* TaSnS2 [P6_3/mmc]: r2SCAN unit cell volume (Z = 2) 168.2 Å³
* IrRb2F6 [P-3m1]: SevenNet-0 (machine-learned potential) unit cell volume (9 atoms) 159.3 Å³